Calculated properties

| compound | space group | theory | remark | result |
|---|---|---|---|---|
| FeCuSi | No. 194 | PET-OMat-S (machine-learned potential) | not the ground state | cell volume V 69.25 Å³; number of atoms in the cell 6 |
| CaCrO2 | No. 123 | HSE | - | cell volume V 48.60 Å³; number of atoms in the cell 4; volume per atom 12.15 Å³ |
| V4ZnSi3 | No. 188 | r²SCAN | - | cell volume V (16 atoms) 214.7 Å³ |
| SrCuSn2 | No. 63 | GGA-PBE | - | cell volume V 418.1 Å³; number of atoms in the cell 16; volume per atom 26.13 Å³ |
| InGa3P3Sb | No. 156 | r2SCAN+SOC | - | cell volume V 189.4 Å³; number of formula units Z 1; volume per atom 23.67 Å³ |
| TiTaCu2 | P2/m | GGA-PBEsol | - | cell volume V (Z = 1) 57.64 Å³ |
| C10H8N2OS2 | No. 2 | r2SCAN+rVV10 | - | cell volume V (Z = 2) 482.1 Å³; volume per atom 10.48 Å³ |
| Ba2Sc4ZrNbO12 | No. 6 | MACE-MPA-0 (machine-learned potential) | - | cell volume V 259.6 Å³; number of atoms in the cell 20; volume per atom 12.98 Å³ |
| Ta3In5Pb2Bi5 | No. 129 | r²SCAN | - | cell volume V (30 atoms) 884.1 Å³ |
| Ti8C3N4 | No. 139 | r²SCAN | - | cell volume V 310.5 Å³; number of formula units Z 2; volume per atom 10.35 Å³ |
| Rb2HgS2 | No. 12 | r2SCAN+rVV10 | - | cell volume V (Z = 2) 348.5 Å³ |
| β-HGaO2 | - | PET-OMat-S (machine-learned potential) | - | cell volume V 66.18 Å³; number of formula units Z 2; volume per atom 8.273 Å³ |
| Pt2Mo-type MoNi2 | Immm | GGA-PBE | - | cell volume V 73.63 Å³; number of atoms in the cell 6; volume per atom 12.27 Å³ |
| Ru3Ag | No. 65 | GGA-PBE | - | cell volume V 117.2 Å³; number of formula units Z 2 |
| La2Cu3Zn2 | No. 63 | r²SCAN | - | cell volume V 554.7 Å³; number of atoms in the cell 28 |
| α-CoSn3 | - | r2SCAN+rVV10 | - | cell volume V (Z = 8) 659.2 Å³ |
| SnSi7 | P-4m2 | rVV10 | - | cell volume V 179.1 Å³; number of formula units Z 1; volume per atom 22.38 Å³ |
| Rb5LaO4 | No. 59 | r²SCAN | - | cell volume V 527.6 Å³; number of atoms in the cell 20 |
| BSi2Bi | No. 122 | SevenNet-0 (machine-learned potential) | - | cell volume V (16 atoms) 324.7 Å³ |
| HgHI | No. 1 | optB88-vdW | - | cell volume V 172.8 Å³; number of formula units Z 2 |
| Ta4CN | No. 12 | r²SCAN | - | cell volume V 162.8 Å³; number of formula units Z 2 |
| BiSbNi2 | P-6m2 | GGA-PBE | - | cell volume V (Z = 1) 75.73 Å³ |
| LiMn8O16 | No. 1 | PBE+U | - | cell volume V (Z = 1) 284.2 Å³ |
| TlCuAu2S2 | No. 64 | HSE | - | cell volume V (Z = 4) 686.9 Å³ |
| BaLaCoS4 | No. 107 | mBEEF | - | cell volume V 325.1 Å³; number of formula units Z 2 |
| Hg5Cu | No. 123 | HSE | - | cell volume V (6 atoms) 134.5 Å³ |
| CdSnTe2 | No. 187 | rVV10 | - | cell volume V 329.7 Å³; number of formula units Z 2 |
| Y5InTe4 | No. 87 | r2SCAN+rVV10 | - | cell volume V (20 atoms) 585.0 Å³ |
| strontium tellurite | No. 11 | r²SCAN | - | cell volume V (10 atoms) 165.6 Å³; volume per atom 16.56 Å³ |
| LaSi3 | No. 221 | r²SCAN | - | cell volume V 80.28 Å³; number of formula units Z 1 |
| TaNb5Mo4Rh2 | No. 139 | r²SCAN | - | cell volume V (24 atoms) 395.3 Å³ |
| InCl2Br | No. 8 | vdW-DF-cx | - | cell volume V 455.6 Å³; number of atoms in the cell 16 |